Task: estimate the r²SCAN result for Nb3TiBa4O12 (space group No. 229).
Answer: unit cell volume (40 atoms) 541.6 Å³

Task: estimate the GGA-PBE result for Cr2MnSrS6 (space group No. 12).
Answer: unit cell volume (20 atoms) 430.4 Å³ and volume per atom 21.52 Å³

Q: What does LDA give for CdNa2Cl4 (space group No. 65)?
A: The unit cell volume is 321.3 Å³ and the number of formula units Z is 2.

Q: What does GGA-PBEsol give for IrLaAs2 (space group No. 166)?
A: The unit cell volume (hexagonal axes, 12 atoms) is 239.6 Å³.